DFT results

Within r2SCAN, hexagonal beryllium nitride is found to have a d_NN(Be–N) of 1.64 angstrom. TaVGeC (space group #187) was studied in r2SCAN, where its d_NN(V–C) equals 2.07 angstrom, its d_NN(Ta–C) equals 2.18 angstrom, its d_NN(V–Ge) equals 2.60 angstrom and its d_NN(Ta–Ge) equals 2.72 angstrom. Within r2SCAN, K3NbO(HF2)F5 (space group C2/c) is found to have a d_NN(H–F) of 1.13 angstrom, a d_NN(Nb–O) of 1.75 angstrom, a d_NN(Nb–F) of 1.96 angstrom and a d_NN(K–F) of 2.59 angstrom. TiTa (space group P21/m) was studied in r2SCAN, where its distance between nearest titanium atoms equals 2.69 angstrom and its d_NN(Ti–Ta) equals 2.72 angstrom. Within r2SCAN+U+rVV10, K2MgVBr6 (potassium magnesium vanadium bromide) (space group #14) is found to have a d_NN(V–Br) of 2.66 angstrom, a d_NN(Mg–Br) of 2.67 angstrom and a d_NN(K–Br) of 3.23 angstrom. Within r2SCAN+U, RaCeCl4 (radium cerium chloride) (space group #15) is found to have a d_NN(Ce–Cl) of 3.00 angstrom and a d_NN(Ra–Cl) of 3.24 angstrom. HfRuPtZn intermetallic (space group #216) was studied in r2SCAN, where its d_NN(Hf–Pt) equals 2.72 angstrom, its d_NN(Hf–Ru) equals 2.72 angstrom and its d_NN(Ru–Zn) equals 2.72 angstrom. Fe2Ni5Pt2 (space group C2/m) was studied in r2SCAN, where its d_NN(Fe–Ni) equals 2.46 angstrom and its d_NN(Ni–Pt) equals 2.51 angstrom. Within r2SCAN+rVV10, TlPbNpBr6 (thallium lead neptunium bromide) (space group #9) is found to have a d_NN(Np–Br) of 2.89 angstrom, a d_NN(Pb–Br) of 2.98 angstrom and a d_NN(Tl–Br) of 3.24 angstrom. LaAlGe2 (lanthanum aluminum germanide) (space group #164) was studied in r2SCAN, where its distance between nearest germanium atoms equals 2.50 angstrom, its d_NN(Al–Ge) equals 2.57 angstrom and its d_NN(La–Ge) equals 3.18 angstrom. Within r2SCAN+rVV10, C12H18Br2N2O2 (space group #2) is found to have a d_NN(H–O) of 0.97 angstrom, a d_NN(C–H) of 1.08 angstrom, a d_NN(C–N) of 1.34 angstrom, a distance between nearest carbon atoms of 1.38 angstrom and a d_NN(H–Br) of 2.28 angstrom. Within r2SCAN, Ti2Ni2CuAl5 intermetallic (space group #127) is found to have a d_NN(Ni–Al) of 2.35 angstrom, a d_NN(Ti–Ni) of 2.49 angstrom and a d_NN(Cu–Al) of 2.65 angstrom.